Simulation summary

Compound & Symmetry & System & Method & Result \\
\hline
lead zinc telluride Pb$_{3}$ZnTe$_{4}$ & C2/m, #12 & - & DFT-PBEsol & E$_{f}$ -0.3 eV/atom \\
P63/mmc Na3Sb(0001) on R3m InSe(0001) & - & - & r2SCAN+rVV10 with HSE06 band edges & barrier height for holes going from Na$_{3}$Sb to InSe 1.49 eV; barrier height for electrons going from InSe to Na$_{3}$Sb 1.25 eV \\
Rb2CdBr2Cl2 & I4/mmm & - & r2SCAN+rVV10 & energy above hull (E$_{hull}$) 0.0 meV per atom; E$_{coh}$ 3.02 eV/atom; ρ 3.76 g/cc \\
cesium lithium zirconium fluoride CsLiZrF$_{6}$ & P312, #149 & - & PET-MAD-S 1.6 (machine-learned potential) & E$_{f}$ -3.7 eV/atom \\
MnPo & P4/nmm, #129 & - & r2SCANh & V/N 34 Å3/atom \\
Li$_{2}$O$_{6}$SnTe & Pnn2, #34 & (010) slab, top layer O, then 2 O & DFT-r2SCAN & E$_{surf}$ 1.5 J m⁻² \\
GdHO$_{5}$S & P2$_{1}$/c, #14 & (10$\bar{2}$) slab, top layer O, then O and H, from the bulk band edges & DFT-r2SCAN & surface ionization energy 7.9 eV \\
strontium palladium telluride SrPd$_{5}$Te$_{2}$ & Immm, #71 & - & DFT-r2SCAN & bulk modulus B 97 GPa \\
La2ScPt4Ge3 & P-4m2 & - & DFT-r2SCAN & average interband ε₂ between 800 and 2500 nm 29 \\
silver magnesium ruthenium fluoride AgMgRuF$_{6}$ & P$\bar{3}$1c, #163 & at 300 K & DFT-r2SCAN & isochoric volumetric heat capacity 2.51 MJ/(m³ K) \\
Tl2NiO4 & Ima2 & - & r2SCAN+U & magnetic moment per atom 0.0 Bohr magnetons per atom \\
Ba-Pt-In compound Ba$_{4}$Pt$_{2}$In$_{3}$ & C2/m, #12 & - & DFT-r2SCAN & average atomic basin volume of barium from Bader analysis 34.6 Å^3; average atomic basin volume of platinum from Bader analysis 31.3 Å^3; average atomic basin volume of indium from Bader analysis 34.5 Å^3 \\